Calculated properties

α-LiAlO2 in R-3m, #166 was studied in DFT (PBEsol), where its unit cell volume (hexagonal axes) equals 96.56 Å³ and its number of formula units Z equals 3.
the silver indium germanide Ag2InGe in Fm-3m, #225 was studied in DFT (PBE), where its volume of the unit cell equals 322.6 Å³ and its number of atoms in the cell equals 16.
Within DFT (PBE), the hafnium tungsten oxide HfWO4 in P2_1, #4 is found to have a cell volume of 133.3 Å³ and a number of formula units Z of 2.
the thallium mercury sulfide Tl2Hg3S4 in C2/c, #15 was studied in DFT (PBEsol), where its unit-cell volume (Z = 4) equals 905.4 Å³ and its volume per atom equals 25.15 Å³.
NaDyNiWO6 in P2_1, #4 was studied in r2SCAN+U, where its volume of the unit cell (Z = 2) equals 226.0 Å³.
the rubidium sodium zinc phosphide RbNaZn2P2 in P4mm, #99 was studied in PET-OMat-S (machine-learned potential), where its conventional cell volume equals 141.0 Å³, its number of formula units Z equals 1 and its volume per atom equals 23.50 Å³.
Within AM05, the sodium silver iodide NaAgI6 in P-1, #2 (remark: doubtful: it relaxed to a cell whose proportions differ from the given one's by over 8%) is found to have a unit cell volume of 326.1 Å³, a number of atoms in the cell of 8 and a volume per atom of 40.76 Å³.
Y3BO6 in Cmc2_1, #36 was studied in PBE0, where its cell volume V equals 484.4 Å³ and its number of atoms in the cell equals 40.
Within DFT (PBE), HfSi6C7 in R3m, #160 is found to have a cell volume V (hexagonal axes, 42 atoms) of 472.3 Å³.
Within r2SCAN meta-GGA, the Ta-Al compound TaAl in Cmcm, #63 is found to have a conventional cell volume of 132.2 Å³, a number of formula units Z of 4 and a volume per atom of 16.52 Å³.
Within SevenNet-l3i5 (machine-learned potential), Sc4TaP5 in Immm is found to have a cell volume of 360.6 Å³ and a number of atoms in the cell of 20.
Cs4Na4PoTe3 in I4mm was studied in vdW-DF-C09, where its volume of the conventional unit cell equals 945.9 Å³ and its number of atoms in the cell equals 24.
Li3Au8 in C2/m was studied in r2SCAN meta-GGA, where its unit-cell volume equals 362.0 Å³ and its number of formula units Z equals 2.
the Al-Co compound Al2Co in P4/mmm, #123 was studied in r2SCAN+rVV10, where its cell volume (Z = 1) equals 43.65 Å³.
Ag3AsSe4 in Pmn2_1, #31 was studied in r2SCAN meta-GGA, where its unit cell volume (Z = 2) equals 404.5 Å³.
NaLaTi2O6 in P4/mmm was studied in DFT (PBE), where its conventional cell volume equals 119.5 Å³, its number of atoms in the cell equals 10 and its volume per atom equals 11.95 Å³.